Simulation summary

Pb(111) on TiO2-terminated cubic perovskite-structured SrTiO3(001) by r²SCAN+rVV10 => spacing 2.76 Å
AlN, C-Ga pair (C_N–Ga_Al) by PBE0 (remark: C_N–Ga_Al(+5) may not be converged; C_N(+5) may not be converged) => binding energy (positive if they attract) (C_N(+5) + Ga_Al(0) → C_N–Ga_Al(+5)) 0.94 eV
BaSi6/SiGe(100) interface by r²SCAN with HSE06 band edges => electron barrier 0.982 eV, hole barrier 0.0521 eV
glassy Ge16Sn12Se72 by r²SCAN+rVV10 (remark: a learned potential made the glass; this method failed its lab check; its conductivities tend to be low) => Allen-Feldman thermal conductivity (100 K) 0.123 W/(m K), Allen-Feldman thermal conductivity (150 K) 0.130 W/(m K), Allen-Feldman thermal conductivity (200 K) 0.133 W/(m K), Allen-Feldman thermal conductivity (250 K) 0.134 W/(m K), Allen-Feldman thermal conductivity (400 K) 0.136 W/(m K), Allen-Feldman thermal conductivity (500 K) 0.136 W/(m K)
KYGeS4 (space group P21) by r²SCAN+rVV10 shifted to the HSE06 gap => onset of direct absorption at 1 per μm 3.67 eV, theoretical onset above band gap 0.21 eV, onset of direct absorption at 10 per μm 4.22 eV, direct absorption at 589 nm 0.00 per μm, efficiency of an ideal solar cell 0.5 μm thick by direct absorption 0.7 %
Ba7SrZn16O24 (space group Fmmm) by r²SCANh => formation energy -2.05 eV/atom
Fr3NaCl4 (space group Amm2) by r²SCAN+rVV10 => theoretical least direct gap 4.83 eV, theoretical band gap with spin-orbit coupling 4.72 eV, theoretical least direct gap with spin-orbit coupling 4.72 eV
TbMn2O5 (space group Pbam) by r²SCAN+U => bulk over shear modulus 1.96, longitudinal sound speed 6.75 km/s, transverse sound speed 3.72 km/s, mean sound speed 4.14 km/s, Debye temperature 554 K, minimum lattice thermal conductivity 1.6 W/(m K)